With HSE, we obtain for BiCdO2Cl in P21/m, No. 11 an optical permittivity ε_opt of 4.27, a refraction index of 2.07, a birefringence Δn of 0.114, a normal-incidence reflectance below the band gap of 0.121 and a clamped-ion polarisability of 11.5 Å³ per formula unit.

Calculations on Na2CuP in Cmcm, No. 63 with r²SCAN yield an optical permittivity ε_opt of 8.77, an ionic dielectric constant of 5.60, a refraction index of 2.96, a birefringence Δn of 1.110, a normal-incidence reflectance below the band gap of 0.245 and a clamped-ion polarisability of 13.4 Å³ per formula unit.

With r²SCAN, we obtain for CaSi2O5 in P-1, No. 2 an optical permittivity ε_opt of 3.05, an ionic dielectric constant of 6.28, a refraction index of 1.75, a birefringence Δn of 0.044, a normal-incidence reflectance below the band gap of 0.074 and a clamped-ion polarisability of 8.00 Å³ per formula unit.

With HSE, we obtain for BaSrGa4O8 in Imm2 an optical permittivity ε_opt of 3.11, a refraction index of 1.76, a birefringence Δn of 0.040, a normal-incidence reflectance below the band gap of 0.076 and a clamped-ion polarisability of 20.3 Å³ per formula unit.

Calculations on CsUO3Cl in P21/m, No. 11 with r²SCAN yield an optical permittivity ε_opt of 3.30, an ionic dielectric constant of 6.25, a refraction index of 1.82, a birefringence Δn of 0.299, a normal-incidence reflectance below the band gap of 0.084 and a clamped-ion polarisability of 14.4 Å³ per formula unit.

With PBEsol+U, we obtain for PdAsO4 in Cm an optical permittivity ε_opt of 13.5, an ionic dielectric constant of 31.5, a refraction index of 3.67, a birefringence Δn of 1.272, a normal-incidence reflectance below the band gap of 0.327 and a clamped-ion polarisability of 12.7 Å³ per formula unit.

With r²SCAN, we obtain for LaBiO3 in R3c an optical permittivity ε_opt of 5.09, a min ω_opt(Γ) of 85 cm^-1, a maximum zone-center phonon frequency with LO-TO splitting of 548 cm^-1 and a mean polar phonon frequency of 194 cm^-1.

Calculations on MgCrN2 in P63/mmc, No. 194 with r²SCAN and HSE06 yield an optical permittivity ε_opt of 16.6, an ionic dielectric constant of 3.46, a refraction index of 4.07, a birefringence Δn of 1.980, a normal-incidence reflectance below the band gap of 0.367 and a clamped-ion polarisability of 6.94 Å³ per formula unit.